1. ordered Ca$_2$NBr$_{0.5}$I$_{0.5}$ (space group R$\bar{3}$m, No. 166): DFT (r2SCAN) atomic volume 21.6 Å^3/atom
2. SnFeCu$_2$S$_4$ (space group I$\bar{4}$2m, No. 121): DFT (r2SCAN) stiffness coefficient c$_{11}$ 101 GPa, stiffness coefficient c$_{12}$ 69.7 GPa, stiffness coefficient c$_{13}$ 62.4 GPa, stiffness coefficient c$_{33}$ 97.7 GPa, stiffness coefficient c$_{44}$ 39.8 GPa, stiffness coefficient c$_{66}$ 46.8 GPa
3. YAuGeTe3 (space group Cmcm): r2SCAN+rVV10 electric field gradient V$_{zz}$ at Y -3.13 ×10²¹ V/m², Y-site field-gradient asymmetry parameter 0.84
4. Ga$_2$Ni$_3$Tm (space group P6/mmm, No. 191): DFT (r2SCAN) modulus of elasticity in shear 70.6 GPa, E-modulus 182 GPa, lateral contraction ratio ν 0.29, mass per unit volume 9.33 g/cm³, B 143 GPa, A$_U$ 0.05
5. HgRbAsCl$_6$ (space group P312, No. 149): r2SCAN+rVV10 nearest-neighbour bond length d(As–Cl) 2.51 angstrom, nearest-neighbour bond length d(Hg–Cl) 2.67 angstrom, nearest-neighbour bond length d(Rb–Cl) 3.23 angstrom
6. Ga$_4$AgSc$_5$ (space group P4/mmm, No. 123): DFT (r2SCAN) modulus of elasticity in shear 37.5 GPa, E-modulus 98.0 GPa, lateral contraction ratio ν 0.31, mass per unit volume 5.37 g/cm³, B 85.1 GPa, A$_U$ 3.6
7. TiSrO$_3$ (space group P2$_1$/m, No. 11), -3% uniaxial strain along [001]: DFT (r2SCAN) frequency of the lowest Γ-point optical mode (negative values denote imaginary frequencies) 67.74 cm⁻¹, mean electronic dielectric constant ε$_∞$ 3.386, directionally averaged long-wavelength refractive index 1.840 [lab value: unstrained TiSrO3 (Pm-3m): electronic permittivity 6.1 (refractive index squared), refractive index 2.49 (average index)]
8. Re-doped Cu at 650 K: DFT (r2SCAN) intergranular segregation free energy -0.270 eV, segregation energy at the most favourable site -0.362 eV, volume change per dissolved impurity atom 4.499 Å³
9. Hf2NbBi (space group P4/mmm): DFT (r2SCAN) nearest-neighbour bond length d(Hf–Nb) 3.00 angstrom, nearest-neighbour bond length d(Hf–Bi) 3.09 angstrom
10. LaYRu4P4 (space group P4/mmm): DFT (r2SCAN) rms displacement of La along c at 298 K 0.080 angstrom, 298 K rms displacement ⟨u_⊥c²⟩^(1/2) of lanthanum atoms 0.086 angstrom, rms displacement of Y along c at 298 K 0.072 angstrom, 298 K rms displacement ⟨u_⊥c²⟩^(1/2) of yttrium atoms 0.079 angstrom, rms displacement of Ru along c at 298 K 0.083 angstrom, 298 K rms displacement ⟨u_⊥c²⟩^(1/2) of ruthenium atoms 0.052 angstrom
11. GaZr$_4$Sb (space group P4/mcc, No. 124), Al replacing Ga, 1 in 4: DFT (PBEsol) DOS within ~0.4 eV of E$_F$ 0.682 states/eV per atom
12. V$_4$Si$_2$N (space group Pbam, No. 55): DFT (r2SCAN) B 208 GPa
13. MgO$_2$ (space group Cmcm, No. 63): OFR2 atomic volume 10.0 Å^3/atom
14. C16H14N2O3S (space group P-1): r2SCAN+rVV10 nearest-neighbour bond length d(H–N) 1.01 angstrom, nearest-neighbour bond length d(C–H) 1.08 angstrom, nearest-neighbour bond length d(C–N) 1.33 angstrom, C–C nearest-neighbor distance 1.36 angstrom, nearest-neighbour bond length d(C–O) 1.40 angstrom, nearest-neighbour bond length d(O–S) 1.43 angstrom
15. hexagonal CdS(11$\bar{2}$0) covered by ThNiSn(110): r2SCAN+rVV10 with HSE06 band edges valence band step from CdS to ThNiSn 1.81 eV, conduction band step from CdS to ThNiSn -0.150 eV
16. Pb$_2$YSbO$_6$ (space group C2/m, No. 12), +4.5% shear strain between [001] and [010]: r2SCANh+SOC strain-induced change in total energy 6.095 meV/atom, shear stress σ$_s$ 3.053 GPa
17. Pt$_3$SnZrSe$_{10}$ (space group P3m1, No. 156), at 3 GPa: HSE06+D3(BJ) calculated band gap E$_g$ 0.00 eV
18. ordered PbS$_{0.625}$Se$_{0.375}$ (space group P$\bar{1}$, No. 2), neutral H interstitial, 32-atom cell, from the pure elements: SCAN (remark: doubtful: it includes the strain energy of another functional's geometry) defect formation energy 1.10 eV
19. monoclinic WZnO$_4$, Cr replacing Zn: r2SCAN with HSE06 band edges (remark: further charges may be stable) luminescence band width at room temperature for capture of an electron by the defect with charge +2 0.63 eV
20. MnZnGe$_2$O$_6$ (space group C2/c, No. 15): r2SCAN+U modulus of elasticity in shear 39.4 GPa, E-modulus 102 GPa, lateral contraction ratio ν 0.29, mass per unit volume 4.87 g/cm³, B 71.3 GPa, A$_U$ 1.5
21. In$_4$Tl$_2$AuRbCs (space group I4mm, No. 107): r2SCAN+rVV10 average surface energy of the equilibrium crystal shape 0.28 J m⁻², relative area of the most exposed facet family in the Wulff construction 57 %, degree of flatness of the equilibrium particle shape 2.54, elongation of the Wulff shape 1, Wadell sphericity of the Wulff polyhedron 0.78, ΔE$_f$ (5 nm particle) -0.138 eV per atom
22. C4H5AgN2 (space group P21/c), H vacancy, site 4e at 0.16 0.48 0.11, in equilibrium with the phases into which the crystal would decompose: r2SCAN+rVV10 with HSE06 band edges defect formation energy at mid-gap 1.18 eV
23. RhRuTe4 (space group P21/c): DFT (r2SCAN) worst-axis ρ$_{0λ}$ 30.2 ×10⁻¹⁶ Ω m²
24. FePt4Pd4 (space group I4/mmm), (110) surface, 11.6 Å film: EAM (force field) surface energy σ 1.76 J m⁻²